Q: What does r2SCAN+SOC give for Zr3TiFe8 [R3m]?
A: The magnetic anisotropy constant is 0.033 MJ/m³, the magnetic anisotropy energy is 0.0040 meV per magnetic atom and the spin magnetisation is 0.94 T.

Task: estimate the r²SCAN result for ErNi₁₀Si₂ [P4/nmm].
Answer: net moment without 4f moments 0.75 μB per formula unit, magnetisation without 4f moments 0.058 T and spin polarisation at Fermi level percent without 4f moments -27

Task: estimate the r²SCAN result for Sr2Ca3Mg4 [P-3m1].
Answer: mean Bader basin volume (Sr) 25.6 Å³, mean Bader basin volume (Ca) 20.8 Å³ and mean Bader basin volume (Mg) 51.2 Å³

Q: What does PBEsol give for Ba2SeH2 [P-3m1] (at 2 GPa)?
A: The volume is 24.8 Å³ per atom.

Q: What does r2SCAN+U give for PbMgCoF6 [P-31c]?
A: The Curie Weiss temperature is -0.65 K.

Q: What does r2SCAN+rVV10 give for Cs2SnSb [Pmc21]?
A: The energy above hull is 0.0 meV/atom, the cohesive energy is 2.53 eV/atom, the density is 4.96 g/cm³ and the formation energy with spin-orbit coupling is -0.574 eV/atom.

Q: What does r²SCAN give for Dy₄O₄(BO₃)Cl [P2₁/c]?
A: The electron mass (along b) is 2.1 m_e, the electron mass (along c) is 10 m_e and the electron mass (normal to the bc plane) is 22 m_e.

Task: estimate the r²SCAN result for Tl₃DyAs₂O₆ [P3̄m1].
Answer: electron density of states mass 5.9 m_e, effective density of conduction states at 300 K 3.6e+20 per cm³, distance to the next conduction band 0.01 eV, hole mass 1.1 m_e, hole density of states mass 3.4 m_e and effective density of valence states at 300 K 1.6e+20 per cm³

Task: estimate the SevenNet-0 (machine-learned potential) result for Sc₂TiInO [P4/mmm] (remark: doubtful: it relaxed to a cell whose proportions differ from the given one's by over 8%).
Answer: lowest optical phonon at the zone centre (negative if imaginary) 88.36 cm⁻¹

Task: estimate the v2-sregTM result for Ca₂HgO₃ [P3̄m1].
Answer: calculated band gap 1.43 eV

Task: estimate the r²SCAN result for TlLa5S8 [I-4].
Answer: electron density of states mass 1.0 m_e, effective density of conduction states at 300 K 2.7e+19 per cm³, distance to the next conduction band 0.22 eV, hole mass 0.96 m_e, hole density of states mass 1.5 m_e and effective density of valence states at 300 K 4.6e+19 per cm³

Q: What does LDA give for the (101) surface plane of Ti₄IrRh [P4/mmm] (11.6 Å thick film) (remark: doubtful: it includes the strain energy of another functional's geometry)?
A: The surface energy is 2.71 J/m².

Q: What does HSE06 give for Li₂MnV(P₂O₇)₂ [P1]?
A: The calculated band gap is 2.11 eV.

Q: What does r²SCAN give for Sc₂TiN₃ [P3̄m1]?
A: The formation energy is -2.12 eV per atom.

Q: What does r2SCAN+rVV10 give for Fr₆Br₃Cl₂ [C2/m]?
A: The nearest neighbours (Fr–Cl) is 3.56 Å and the nearest neighbours (Fr–Br) is 3.65 Å.

Task: estimate the r²SCAN result for Sr₃ZnAl₃ [C2/m].
Answer: width of hyperbolic range 0.00 eV and mean interband ε2 from 800 to 2500 nm 25

Q: What does r²SCAN give for ZnCrSnSe₄ [Imma]?
A: The elastic constant (C11) is 99.6 GPa, the elastic constant (C12) is 33.0 GPa, the elastic constant (C13) is 51.1 GPa, the elastic constant (C22) is 107 GPa, the elastic constant (C23) is 57.6 GPa and the elastic constant (C33) is 92.9 GPa.

Q: What does r2SCAN+rVV10 give for Tl2ThI2Br4 [C2/m]?
A: The distance to the next valence band is 0.03 eV.

Q: What does PBEsol+DMFT at 600 K with a fixed double counting give for HfTiMn₃Al [R3m] (double counting: fixed, bands: pbesol, kelvin: 600)?
A: The magnetic ions' share of the states at the poorer edge of the gap by DMFT, taken as 0 if there is no gap or a wide band sets it is 0.00 %.

Q: What does vdW-DF-cx give for Sc₂Cd [Cmcm] (lattice parameters set to Sc₂Zn values)?
A: The calculated band gap is 0.00 eV.

Q: What does PBEsol+SOC give for Li₃Hg [Fm3̄m]?
A: The phonon-limited resistivity at 300 K is 22.0 μΩ cm.

Task: estimate the r2SCAN+U result for RbNaUBr6 [P-31c].
Answer: field gradient Vzz (Rb) -0.77 ×10²¹ V/m², field gradient's asymmetry (Rb) 0.00, quadrupole coupling size (Rb) 2.49 MHz, highest NQR line (Rb) 1.24 MHz, field gradient Vzz (Na) 0.067 ×10²¹ V/m² and field gradient's asymmetry (Na) 0.00

Task: estimate the r²SCAN result for PuAlB₄ [Pbam].
Answer: sizes of spin moments (with spin-orbit coupling, Pu) 4.18 μB

Q: What does r2SCAN+rVV10 give for NaCeTe2 [R-3m]?
A: The magnetic moment is 0.00 μB per atom.